Calculated properties

NbSnS₃Se (P3m1) by r2SCAN+rVV10 => unit cell volume (Z = 1) 130.4 Å³
C₁₈H₂BrClF₁₀ (P1̄) by r2SCAN+rVV10 => conventional cell volume (64 atoms) 812.2 Å³
Cu₃TaS₃Te (R3m) by TM => unit cell volume (hexagonal axes, Z = 3) 505.1 Å³, volume per atom 21.04 Å³
ordered Hf₀.₂₅Zr₀.₇₅S₁.₅Se₀.₅ (P3m1) by r2SCAN+rVV10 => unit-cell volume (12 atoms) 283.9 Å³